Calculated properties

* CsRb2P [No. 225]: r²SCAN+rVV10 total magnetic moment 0.00 μB per formula unit
* Ti3Cu3Sb4 [No. 194]: r²SCAN+rVV10 net moment 0.00 μB/formula unit
* LaYSc2O6 [No. 105]: r2SCAN total magnetic moment 0.00 μB per formula unit
* Ca7Zn16SiSb16 [No. 12]: HSEsol net magnetic moment 0.00 μB/formula unit
* HoRu3C [No. 221]: r2SCAN (remark: 4f moments left out) magnetic moment per formula unit 0.00 μB
* MgCr2O4 [Cmc21]: WC magnetic moment per formula unit 0.00 μB
* GeAs4 [No. 166]: r²SCAN+rVV10 total magnetic moment per formula unit 0.00 μB
* LiYbW2O8 [No. 13]: HSE06 total magnetic moment 1.00 μB per formula unit
* MnFe3In4O12 [P21/m]: r²SCAN+U+rVV10 total spin moment per formula unit 0.00 μB
* CsCuZrSe3 [No. 63]: r2SCAN magnetic moment 0.00 μB/formula unit
* GdPd3 [No. 221]: r2SCAN (remark: the magnetic order is undecided) magnetic moment 0.00 μB/formula unit
* CrTiO4(SO4) [No. 143]: r²SCAN+U net magnetic moment 0.00 μB per formula unit
* LiIrO2 [No. 166]: r2SCAN magnetic moment 0.00 μB/formula unit
* FeCoSi [No. 164]: PBE magnetic moment 2.92 μB/formula unit
* L10 NiFe [No. 123]: LDA (VWN) total magnetic moment 3.09 μB per formula unit
* ZrCoPt2 [No. 139]: HSE06 magnetic moment 2.17 μB/formula unit
* Ba2FeVO6 [No. 123]: LDA (remark: another spin order may be lower) net moment per formula unit 3.43 μB
* L12 MnPt3 [No. 221]: r2SCAN total magnetic moment 4.66 μB/formula unit
* RhGa3P2 [No. 8]: r²SCAN+rVV10 magnetic moment per formula unit 0.00 μB
* juangodoyite Na2Cu(CO3)2 [No. 14]: r2SCAN magnetic moment per formula unit 1.00 μB
* Ta2TeSe3 [No. 186]: vdW-DF-cx (remark: the magnetic order is undecided) net magnetic moment 0.44 μB per formula unit
* ScPd2Ge [No. 225]: PBEsol magnetic moment 0.00 μB/formula unit
* BaIr2Sb2 [No. 15]: r²SCAN+rVV10 magnetic moment 0.00 μB per formula unit
* Li2Cr3VO8 [No. 212]: r²SCAN+U net moment m per formula unit 0.00 Bohr magnetons